Simulation summary

When the hafnium self-interstitial in Lu<sub>4</sub>Hf<sub>3</sub>O<sub>12</sub> (P-1) is calculated with r2SCAN with HSE06 band edges, the emission width at 300 K (hole capture at charge +3) is 0.62 eV.
We ran r2SCAN meta-GGA on Ti<sub>4</sub>Ru<sub>5</sub>Zn (P4/mmm) and found that its permittivity at 633 nm (ε1) is 23 and its permittivity at 633 nm (ε2) is 31.